Computed values

Task: estimate the HSE06 result for the point defect La_{Ba} in orthorhombic barium titanate (remark: further charges may be stable; By its imaginary polar vibration the perfect crystal would distort at 0 K, and these numbers are for the undistorted form).
Answer: ε(0/1+) − Ev 3.54 eV and Ec − ε(0/1+) 0.38 eV

Task: estimate the HSE06 with spin–orbit coupling result for holes in Ba3CaGe2O8 (P-3m1) (remark: The holes are so heavy that they may hop rather than move in bands, which the calculation assumes).
Answer: peak τ-scaled power factor σS²/τ at room temperature 12 ×10¹⁰ W/(m K² s), peak τ-scaled power factor σS²/τ at 600 K 19 ×10¹⁰ W/(m K² s) and peak τ-scaled power factor σS²/τ at 900 K 25 ×10¹⁰ W/(m K² s)

Q: What does HSE06 give for N on O's site in Zr3GeO8 (I-42m) (site 8i at 0.21 0.21 0.41) (remark: further charges may be stable)?
A: The ε(2+/3+) − Ev is 1.49 eV, the Ec − ε(2+/3+) is 4.24 eV, the ε(1+/2+) − Ev is 1.54 eV, the Ec − ε(1+/2+) is 4.19 eV, the ε(1-/1+) − Ev is 2.04 eV and the Ec − ε(1-/1+) is 3.68 eV.

Q: What does r2SCAN with HSE06 band edges give for Y5Sn3 on an AlN(0001) substrate (remark: this method failed its lab check)?
A: The barrier height ΦBn is 2.14 eV and the barrier height ΦBp is 3.47 eV.

Q: What does HSE06 give for Cs3SO4F (P-43m)?
A: The lowest ω_opt(Γ) (< 0 if imaginary) is 12.88 cm^-1.

Q: What does r²SCAN give for CsCl-type neptunium arsenide (Pm-3m)?
A: The Np spin moment magnitude (with SOC) is 3.59 Bohr magnetons, the As spin moment magnitude (with SOC) is 0.23 Bohr magnetons and the total spin moment M_spin with spin–orbit coupling (SOC) is 3.87 μB per formula unit.

Q: What does Stillinger-Weber (force field) give for CdHgS4Zn2 (Ama2)?
A: The polycrystalline shear wave velocity is 2.345 km/s and the Debye temperature ΘD from the average sound velocity is 278.2 K.

Q: What does r2SCAN+rVV10 give for Sc(NO3)2(OH)·3H2O (P-1)?
A: The principal component of the electric field gradient at the scandium site is -0.99 ×10²¹ V/m², the asymmetry parameter η of the Sc EFG tensor is 0.42, the absolute value of eQV_zz/h at the scandium nucleus is 5.27 MHz and the max. NQR freq. (Sc) is 1.11 MHz.